DFT results

Formula & Symmetry & System & Functional & Remark & Result \\
\hline
orthorhombic Ba₂AsSe₃Br & Pnma & substitutional O impurity at the Br site (O_Br) & r2SCAN+rVV10 with HSE06 band edges & further charges may be stable & 300 K emission peak width (FWHM) for capture of a CBM electron by the 0 charge state 0.46 eV \\
orthorhombic Al₄Bi₂O₉ & Pbam & substitutional Sn impurity at the Bi site (Sn_Bi) & r2SCAN with HSE06 band edges & - & PL band width W(300 K) for hole capture by the -1 state 0.58 eV \\
beta-TaON & P2₁/c & missing N atom (V_N) & r2SCAN with HSE06 band edges & further charges may be stable & PL band width W(300 K) for hole capture by the +1 state 0.46 eV \\
ferroelectric NbLiO₃ & - & substitutional Zr impurity at the Li site (Zr_Li) & DD-RSH-CAM & - & PL band width W(300 K) for hole capture by the +2 state 0.64 eV \\
w-BN & P6₃mc & N on the B site (N_B) & r2SCAN with HSE06 band edges & - & 300 K emission peak width (FWHM) for capture of a CBM electron by the +1 charge state 0.77 eV \\
Cu2Al2TeS3 & C2 & V on Cu's site & r2SCAN with HSE06 band edges & - & PL band width W(300 K) for hole capture by the 0 state 0.41 eV \\
wurtzite GaN & P63mc & Cr on Ga's site & DFT-HSE06 & - & PL band width W(300 K) for hole capture by the 0 state 0.58 eV \\
Mg2SiSe4 & Pnma & Se vacancy, site 8d at 0.17 0.52 0.25 & r2SCAN with HSE06 band edges & further charges may be stable & 300 K emission peak width (FWHM) for capture of a CBM electron by the +1 charge state 0.58 eV \\
bixbyite In2O3 & Ia-3 & Fe on In's site, site 8a at 0 0 0 & DFT-HSE06 & further charges may be stable & 300 K emission peak width (FWHM) for capture of a CBM electron by the +1 charge state 0.66 eV \\
Li4UO5 & I4/m & Ce on Li's site & r2SCAN with HSE06 band edges & further charges may be stable & 300 K emission peak width (FWHM) for capture of a CBM electron by the +3 charge state 0.48 eV \\
N-Nb₂O₅ & C2/m & missing O atom (V_O), site multiplicity 4, Wyckoff letter i, coordinates 0.3, 0, 0.78 & DFT-HSE06 & further charges may be stable; By its imaginary polar vibration the perfect crystal would distort at 0 K, and these numbers are for the undistorted form & PL band width W(300 K) for hole capture by the +1 state 0.75 eV \\
orthorhombic HfRbF₅ & Cmce & substitutional Sr impurity at the Rb site (Sr_Rb) & r2SCAN with HSE06 band edges & further charges may be stable & PL band width W(300 K) for hole capture by the 0 state 0.78 eV \\
ErPO4 & I41/amd & Mn on Er's site & r2SCAN with HSE06 band edges & - & 300 K emission peak width (FWHM) for capture of a CBM electron by the 0 charge state 0.84 eV \\
orthorhombic CdCu₂SiTe₂Se₂ & Fmm2 & substitutional In impurity at the Cd site (In_Cd) & r2SCAN+rVV10 with HSE06 band edges & - & PL band width W(300 K) for hole capture by the 0 state 0.32 eV \\
CaSnF6 & R-3 & Sn on Ca's site & r2SCAN with HSE06 band edges & further charges may be stable & PL band width W(300 K) for hole capture by the 0 state 0.84 eV \\